{"formula": "TiTaWRh", "sg": "P4mm", "xc": "DFT (r2SCAN)", "cell volume V [Å³]": 63.36, "number of formula units Z": 1}
{"formula": "Ca2Ga2O5", "sg": "Ima2", "xc": "DFT (r2SCAN)", "volume of the unit cell (36 atoms) [Å³]": 438.4}
{"formula": "Y2NaAgS4", "sg": "Pm", "xc": "DFT (LDA)", "volume of the conventional unit cell (Z = 1) [Å³]": 174.6}
{"formula": "CsCd4As2I3", "sg": "C2", "xc": "r2SCAN+rVV10", "conventional cell volume [Å³]": 675.4, "number of atoms in the cell": 20}
{"formula": "PbGeNAs", "sg": "P3m1", "xc": "DFT-PBE", "volume of the conventional unit cell [Å³]": 79.23, "number of formula units Z": 1}
{"formula": "HfZrAg", "sg": "P4/nmm", "xc": "MACE-MPA-0 (machine-learned potential)", "unit cell volume [Å³]": 125.7, "number of formula units Z": 2}
{"formula": "hcp hafnium", "xc": "PET-OMAD-S (machine-learned potential)", "cell volume V (2 atoms) [Å³]": 43.43}
{"formula": "NbSiP", "sg": "P4/nmm", "xc": "DFT (r2SCAN)", "unit cell volume (6 atoms) [Å³]": 91.15}
{"formula": "Ta3NbO6", "sg": "P-1", "xc": "DFT (r2SCAN)", "cell volume V [Å³]": 273.7, "number of formula units Z": 2}
{"formula": "HfZr2O6", "sg": "Cm", "xc": "DFT-PBEsol", "cell volume V (Z = 2) [Å³]": 243.0}
{"formula": "CaAuIn", "sg": "Pnma", "xc": "DFT (r2SCAN)", "volume of the unit cell (12 atoms) [Å³]": 286.8}
{"formula": "zinc-blende silicon carbide", "xc": "optB86b-vdW", "cell volume V [Å³]": 83.62, "number of atoms in the cell": 8}
{"formula": "MoCrP4", "sg": "Cm", "xc": "HSEsol", "volume of the conventional unit cell (12 atoms) [Å³]": 156.1, "volume per atom [Å³]": 13.01}
{"formula": "L10 NiPd", "sg": "P4/mmm", "xc": "DFT (r2SCAN)", "unit cell volume (Z = 1) [Å³]": 25.80, "volume per atom [Å³]": 12.90}
{"formula": "BaBiSe3", "sg": "C2/m", "xc": "DFT-PBEsol", "unit-cell volume [Å³]": 660.7, "number of atoms in the cell": 20}
{"formula": "In2TeS", "sg": "Cm", "xc": "PET-MAD-S 1.6 (machine-learned potential)", "conventional cell volume [Å³]": 930.0, "number of atoms in the cell": 32}